DFT-HSE06 gives EuMg5As4 (space group P-3m1) a calculated smallest valence-to-conduction band separation at the same k-point of 1.50 eV.

r²SCAN+rVV10 gives trigonal Pu₂H₂I₃Br (space group P3m1) a calculated smallest valence-to-conduction band separation at the same k-point of 0.63 eV and a calculated energy gap including spin-orbit interaction of 0.44 eV.

DFT-HSE06 gives triclinic C₁₀H₈N₁₄Zn (space group P1̄) a calculated smallest valence-to-conduction band separation at the same k-point of 3.73 eV and a calculated energy gap including spin-orbit interaction of 3.70 eV.

DFT-HSE06 predicts that orthorhombic KSe₂ (space group Cmc2₁) has a calculated smallest valence-to-conduction band separation at the same k-point of 1.13 eV and a calculated energy gap including spin-orbit interaction of 1.13 eV.

r²SCAN+U predicts that Mn3Fe9O16 (space group P-4m2) has a calculated smallest valence-to-conduction band separation at the same k-point of 1.10 eV.

DFT-HSE06 gives triclinic RbSrFe₂Br₈ (space group P1) a calculated smallest valence-to-conduction band separation at the same k-point of 1.53 eV.

DFT-r2SCAN predicts that monoclinic Rb₂Tl₂PoO₆ (space group C2/m) has a calculated smallest valence-to-conduction band separation at the same k-point of 2.26 eV and a calculated energy gap including spin-orbit interaction of 1.90 eV.

DFT-HSE06 gives trigonal RbTlPbF₆ (space group P312) a calculated smallest valence-to-conduction band separation at the same k-point of 4.67 eV, a calculated energy gap including spin-orbit interaction of 4.57 eV and a calculated min. direct gap (incl. SOC) of 4.57 eV.

r²SCAN+rVV10 predicts that triclinic C₁₄H₃₄CuN₄O₁₈S₂ (space group P1̄) has a calculated smallest valence-to-conduction band separation at the same k-point of 1.55 eV.

Measurements on Hg3Te2I2 (C2/c) find a band gap of 1.93 eV. DFT-HSE06 predicts that monoclinic Hg₃Te₂I₂ (space group C2/c) has a calculated smallest valence-to-conduction band separation at the same k-point of 2.24 eV, a calculated energy gap including spin-orbit interaction of 1.95 eV and a calculated min. direct gap (incl. SOC) of 1.95 eV.

DFT-HSE06 predicts that Rb2AgVSe4 (space group Fddd) has a calculated smallest valence-to-conduction band separation at the same k-point of 2.09 eV and a calculated energy gap including spin-orbit interaction of 1.96 eV.

DFT-HSE06 gives tetragonal K₃Ca₂H₇ (space group I4/mmm) a calculated smallest valence-to-conduction band separation at the same k-point of 4.45 eV and a calculated energy gap including spin-orbit interaction of 4.38 eV.

DFT-r2SCAN predicts that smithsonite (ZnCO₃) has a calculated smallest valence-to-conduction band separation at the same k-point of 5.34 eV.

DFT-HSE06 predicts that triclinic C₈H₁₄O₁₂Zn (space group P1̄) has a calculated smallest valence-to-conduction band separation at the same k-point of 4.52 eV and a calculated energy gap including spin-orbit interaction of 4.38 eV.

DFT-HSE06 gives monoclinic BaMo₂O₄(PO₄)₂ (space group P2₁/c) a calculated smallest valence-to-conduction band separation at the same k-point of 4.55 eV and a calculated energy gap including spin-orbit interaction of 4.49 eV.

DFT-r2SCAN gives orthorhombic Ca₂AgSbS₄ (space group Fmm2) a calculated smallest valence-to-conduction band separation at the same k-point of 1.16 eV and a calculated energy gap including spin-orbit interaction of 1.08 eV.

Experiment gives SrTiO3 (cubic perovskite, Pm-3m) a smallest direct gap of 3.75 eV. DFT-r2SCAN gives orthorhombic SrTiO₃ (space group Imma) a calculated smallest valence-to-conduction band separation at the same k-point of 2.31 eV.

r²SCAN+rVV10 predicts that tetragonal TlPdPS₄ (space group I4/mcm) has a calculated smallest valence-to-conduction band separation at the same k-point of 1.63 eV and a calculated energy gap including spin-orbit interaction of 1.21 eV.

DFT-r2SCAN gives hexagonal AgScO₂ (space group P6₃/mmc) a calculated smallest valence-to-conduction band separation at the same k-point of 3.10 eV.

G0W0@r²SCAN, plus r²SCAN's shift by spin-orbit coupling gives orthorhombic ScSI (space group Pmmn) (r2SCAN+rVV10 optimized structure) a calculated smallest valence-to-conduction band separation at the same k-point of 3.32 eV.

r²SCAN+U gives triclinic MgHfV₂O₆ (space group P1) a calculated smallest valence-to-conduction band separation at the same k-point of 1.47 eV and a calculated energy gap including spin-orbit interaction of 1.43 eV.

DFT-HSE06 predicts that Ba3Se2S (space group C2/c) has a calculated smallest valence-to-conduction band separation at the same k-point of 3.06 eV, a calculated energy gap including spin-orbit interaction of 2.74 eV and a calculated min. direct gap (incl. SOC) of 2.92 eV.

DFT-HSE06 predicts that monoclinic NaCu₂Mn₂V₃O₁₂ (space group C2/c) has a calculated smallest valence-to-conduction band separation at the same k-point of 0.93 eV.

DFT-HSE06 predicts that orthorhombic Ge₃O₄ (space group Pbam) has a calculated smallest valence-to-conduction band separation at the same k-point of 2.37 eV and a calculated energy gap including spin-orbit interaction of 2.33 eV.

DFT-HSE06 gives KZnNpSe3 (space group Cmcm) a calculated smallest valence-to-conduction band separation at the same k-point of 1.67 eV.

DFT-HSE06 gives MgCdZn2Te4 (space group I-42m) a calculated smallest valence-to-conduction band separation at the same k-point of 2.18 eV.

r²SCAN+U predicts that trigonal Mg₂Mn₂Ta₂O₉ (space group P3̄c1) has a calculated smallest valence-to-conduction band separation at the same k-point of 3.58 eV and a calculated energy gap including spin-orbit interaction of 3.33 eV.

r²SCAN+rVV10 gives C4H12N18O4Zn (space group P21/c) a calculated smallest valence-to-conduction band separation at the same k-point of 3.82 eV.

DFT-HSE06 predicts that monoclinic AlAsSe₄ (space group C2/c) has a calculated smallest valence-to-conduction band separation at the same k-point of 1.69 eV and a calculated energy gap including spin-orbit interaction of 1.63 eV.

r²SCAN+U+rVV10 predicts that K2Ni(CO3)2·4H2O (space group P21/c) has a calculated smallest valence-to-conduction band separation at the same k-point of 4.87 eV.

DFT-HSE06 predicts that monoclinic Li₃NbO₄ (space group C2/m) has a calculated smallest valence-to-conduction band separation at the same k-point of 5.48 eV.

DFT-HSE06 gives MgCdI4 (space group I-4) a calculated smallest valence-to-conduction band separation at the same k-point of 3.80 eV.